Calculated properties

1. orthorhombic La-Rh-Pd compound La4RhPd3 [#25]: r²SCAN states at the Fermi level per eV per atom of its element (La 5d) 0.81, states at the Fermi level per eV per atom of its element (La 4f) 0.073, states at the Fermi level per eV per atom of its element (Rh 4d) 0.19, states at the Fermi level per eV per atom of its element (Pd 4d) 0.092
2. triclinic cesium sodium titanium oxide (CsNa3TiO4) [#2]: r2SCAN + spin-orbit coupling valence spin splitting 0.00 meV, valence spin splitting coefficient α 0.00 eV Å, conduction spin splitting 0.00 meV, conduction spin splitting coefficient α 0.00 eV Å
3. rhombohedral Ca-Rh-Cu compound Ca2RhCu3 [#166], dilute Al impurity: r²SCAN (remark: it replaces Cu) heat of solution at saturation 0.63 eV, change of volume 5.7 Å³ per solute atom
4. tetragonal Zr2PbGeO8 [#121]: r²SCAN net magnetic moment 0.00 μB per atom
5. orthorhombic calcium aluminum nitride (Ca3AlN3) [#64], at T = 600 K: r²SCAN median free path (heat carriers) 11 nm, median speed (heat carriers) 3.7 km/s, median lifetime (heat carriers) 2.5 ps
6. trigonal sodium calcium neptunium bromide (NaCaNpBr6) [#163]: r2SCAN+rVV10 energy above hull 46 meV/atom, cohesive energy 3.89 eV/atom, density 4.37 g/cm³, formation energy with spin-orbit coupling -1.961 eV/atom
7. AgGaCl4 [I-4]: r2SCAN+rVV10 bulk modulus 13 GPa
8. monoclinic SeCl4 [#15]: vdW-DF2 formation energy -0.51 eV per atom [expt.: formation enthalpy -183.3 kJ/mol (298 K)]
9. orthorhombic Zr-Au-Ga compound Zr2Au3Ga [#69]: r²SCAN formation energy -0.61 eV per atom
10. tetragonal ZnVCe2As2O2 [#115]: HSE theoretical gap of one spin 2.19 eV
11. Hf3NiN [Cmcm]: HSE density of states within about 0.2 eV of the Fermi level 0.330 states/eV per atom
12. orthorhombic La-Mn-Rh compound La2MnRh2 [#71]: r2SCAN + spin-orbit coupling magnetic anisotropy constant 0.26 MJ/m³, magnetic anisotropy energy 0.18 meV per magnetic atom
13. V2Re7 [P-3m1], -1.6% biaxial strain in the (0001) plane: r²SCAN density of states within about 0.2 eV of the Fermi level 0.728 states/eV per atom, energy relative to the unstrained cell 14.58 meV/atom, mean in-plane stress, positive in tension -10.16 GPa
14. rhombohedral rubidium potassium zinc antimonide (Rb2K2ZnSb2) [#166]: HSE theoretical band gap 1.44 eV
15. monoclinic Zn3Pb3S2Se4 [#8]: HSEsol theoretical smallest direct gap 1.726 eV
16. tavorite-type LiMnPO4F: r2SCAN+U nearest neighbours (P–O) 1.53 Å, nearest neighbours (Li–F) 1.88 Å, nearest neighbours (Mn–O) 1.88 Å
17. B7NAs6 [R3]: PET-OMat-S (machine-learned potential) (remark: without LO-TO splitting) highest zone-center phonon frequency 781 cm⁻¹
18. Li3MnV4O12 [P1]: r2SCAN+U field gradient Vzz (Mn) 3.93 ×10²¹ V/m², field gradient's asymmetry (Mn) 0.60, quadrupole coupling size (Mn) 31.4 MHz, highest NQR line (Mn) 8.87 MHz
19. MnCo0.25Ni0.75Si [#62], disordered solid solution: r²SCAN volume 11.9 Å³ per atom
20. rhombohedral palladium selenide (PdSe2) [#166]: r2SCAN+rVV10 field gradient Vzz (Se) -0.13 ×10²¹ V/m², field gradient's asymmetry (Se) 0.04
21. Nb3MoCN2 [Imm2]: GGA-PBEsol lowest optical phonon at the zone centre (negative if imaginary) 119.4 cm⁻¹, electron-phonon coupling constant λ 0.775, electrons' mean free path at 300 K 3.547 nm
22. monoclinic RbYN4H8 [#15]: r2SCAN shifted to the HSE06 gap onset of direct absorption at 1 per μm 4.18 eV, theoretical onset above band gap 0.11 eV, onset of direct absorption at 10 per μm 5.63 eV, direct absorption at 589 nm 0.00 per μm, efficiency of an ideal solar cell 0.5 μm thick by direct absorption 0.0 %
23. hexagonal Zr-Ti-Al compound Zr2TiAl3 [#194]: r²SCAN permittivity at 633 nm (ε1) 0.76, permittivity at 633 nm (ε2) 19
24. monoclinic lanthanum iron silicide (La3FeSi3) [#12]: r²SCAN theoretical band gap 0.00 eV
25. orthorhombic cesium cadmium tin selenide (Cs2CdSn3Se8) [#19], vacant cesium site, Wyckoff position 4a (0.25, 0.88, 0.05): r2SCAN+rVV10 with HSE06 band edges (remark: further charges may be stable) zero phonon line (electron capture at charge 0) 1.53 eV, relaxation energy (electron capture at charge 0) 0.62 eV, mean phonon energy (electron capture at charge 0) 15 meV, lower bound on the Huang Rhys factor (electron capture at charge 0) 41.9, classical barrier to nonradiative capture (electron capture at charge 0) 0.33 eV, emission peak if radiative (electron capture at charge 0) 0.91 eV
26. tetragonal Sr-Au compound Sr2Au [#139]: r2SCAN+SOC (remark: doubtful) density of states within about 0.2 eV of the Fermi level 0.859 states/eV per atom
27. rhombohedral Sc-Pt-In compound Sc3Pt4In [#166], (10-10) surface, 6.6 Å slab: HSE12s density of states within about 0.2 eV of the Fermi level 0.435 states/eV per atom
28. hexagonal hafnium iron telluride (Hf6FeTe2) [#189]: r²SCAN states at Fermi level with spin-orbit coupling 0.51 per eV per atom
29. orthorhombic scandium titanium oxide (Sc2TiO5) [#36]: derived from HSE06, and from the study of self-trapping (r2SCAN, with the carrier's self-interaction removed), with any spin-orbit correction theoretical band gap, with any spin-orbit shift, less the depth of the self-trapped electron's level 3.60 eV
30. trigonal Zn2Sr2O2SeS [#156], lithium at the strontium position, Wyckoff 1b, x = 1/3, y = 2/3, z = 0.49, at the chemical potential limit most favourable to the defect: r2SCAN with HSE06 band edges (remark: further charges may be stable) formation energy with Fermi level at valence band top (charge 0) 2.29 eV, formation energy with Fermi level at valence band top (charge -1) 2.57 eV
31. orthorhombic Zr-W-Ir compound Zr6WIr5 [#71]: r²SCAN unscreened plasma energy of free electrons 4.27 eV, least unscreened plasma energy over polarisations 3.96 eV, lowest plasmon 12.05 eV, plasmonic quality −ε1/ε2 at 633 nm 0.06, sunlight absorbed by an opaque piece 40 %, daylight through a 10 nm film 22 %
32. tetragonal Ga4GeSb2Se [#121]: r2SCAN+rVV10 shifted to the HSE06 gap refractive index at 589 nm (across c) 4.31, refractive index at 589 nm (along c) 4.66